First-principles data

Ga2SrAs2 (P2/m) was studied in r2SCAN, where its unit cell volume equals 487.6 Å³ and its number of atoms in the cell equals 20.

Within PBEsol, AlSc2YN4 (P2/m) is found to have a unit cell volume of 91.24 Å³, a number of atoms in the cell of 8 and a volume per atom of 11.41 Å³.

HfBaAs2O8 (C2/m) was studied in SevenNet-0+D3(BJ) (machine-learned potential), where its unit cell volume equals 383.6 Å³ and its number of atoms in the cell equals 24.

RhNaRb2F6 (Fm-3m) was studied in r2SCAN, where its unit cell volume (Z = 4) equals 605.5 Å³ and its volume per atom equals 15.14 Å³.

Within r²SCAN+rVV10, Cu2Ga2Te3S (C2) is found to have a unit cell volume of 392.5 Å³, a number of atoms in the cell of 16 and a volume per atom of 24.53 Å³.

Ga3AgY4 (Imm2) was studied in r2SCAN, where its unit cell volume equals 386.9 Å³, its number of atoms in the cell equals 16 and its volume per atom equals 24.18 Å³.

RbScS2 (R-3m) was studied in PET-MAD-S 1.6 (machine-learned potential), where its unit cell volume (hexagonal axes) equals 292.3 Å³, its number of formula units Z equals 3 and its volume per atom equals 24.36 Å³.

Within r²SCAN+rVV10, sodium amidoborane (NaBNH5) (Pbca) is found to have a unit cell volume (Z = 8) of 565.1 Å³.

Co2HfPt2 (I4/mmm) was studied in PET-OMat-S (machine-learned potential), where its unit cell volume equals 157.5 Å³ and its number of atoms in the cell equals 10.

Within r2SCAN, PbSrSO6 (P312) is found to have a unit cell volume (9 atoms) of 121.0 Å³ and a volume per atom of 13.45 Å³.

Within MACE-MPA-0 (machine-learned potential), La2CrCoO6 (R-3) is found to have a unit cell volume (hexagonal axes, Z = 3) of 363.8 Å³.

NbTaLi2O6 (Fm-3m) was studied in PBEsol, where its unit cell volume equals 484.8 Å³ and its number of formula units Z equals 4.

Within SevenNet-l3i5 (machine-learned potential), Hf4N3 (I4/mmm) is found to have a unit cell volume (14 atoms) of 186.8 Å³.

PdNi5Sn2 (Pmm2) was studied in PBE, where its unit cell volume equals 109.1 Å³ and its number of atoms in the cell equals 8.

Within HSE06, W5Ti2 (C2/m) is found to have a unit cell volume (Z = 2) of 221.5 Å³ and a volume per atom of 15.82 Å³.

rock-salt lead selenide was studied in PET-MAD-S 1.6 (machine-learned potential), where its unit cell volume equals 236.8 Å³ and its number of atoms in the cell equals 8.

Within PBEsol, PdCoCaGe2 (I-4m2) is found to have a unit cell volume (Z = 2) of 170.5 Å³.

Within r²SCAN+rVV10, YO (R-3m) is found to have a unit cell volume (hexagonal axes, Z = 6) of 215.0 Å³.

L12 AgAu3 (Pm-3m) was studied in PBE, where its unit cell volume (Z = 1) equals 71.38 Å³ and its volume per atom equals 17.85 Å³.

GeMoTe3 (R-3) was studied in rVV10, where its unit cell volume (hexagonal axes) equals 881.3 Å³ and its number of formula units Z equals 6.

In2IrEu (Cmcm) was studied in r2SCAN, where its unit cell volume (16 atoms) equals 368.2 Å³.

Within r2SCAN, RhRuNbGe (I-4m2) is found to have a unit cell volume (Z = 2) of 117.8 Å³.

Within r²SCAN+rVV10, Ba4In2O (I41/amd) is found to have a unit cell volume (Z = 4) of 915.3 Å³.

Within AM05, NbLaSr2O6 (Fm-3m) is found to have a unit cell volume of 637.9 Å³, a number of formula units Z of 4 and a volume per atom of 15.95 Å³.